Ca4PtZn3 in Pmm2 by r²SCAN -> volume-normalized absorption cross section of a small nanosphere in water (400–700 nm) 37 μm²/μm³, volume-normalized absorption cross section of a small nanosphere in water (700–1350 nm) 5.7 μm²/μm³
In3S4 in R-3m by optB86b-vdW -> theoretical density 5.01 g cm⁻³, formation energy with respect to competing phases 15 meV/atom, DOS at the Fermi level 0.15 per eV per atom